Calculated properties

r2SCAN run on orthorhombic NbCuGe [Pnma] finished: quadrupole coupling size (Cu) = 5.65 MHz, highest NQR line (Cu) = 2.98 MHz, field gradient Vzz (Ge) = 6.48 ×10²¹ V/m², field gradient's asymmetry (Ge) = 0.17, quadrupole coupling size (Ge) = 30.7 MHz, highest NQR line (Ge) = 5.11 MHz
r²SCAN+rVV10 run on CaAgBr4 [P21/c] finished: electrons per atom (filled shells, Ag 4d) = 9.6, band centre from the valence band top (filled shells, Ag 4d) = -3.33 eV, electrons per atom (filled shells, Br 4p) = 5.5, band centre from the valence band top (filled shells, Br 4p) = -2.00 eV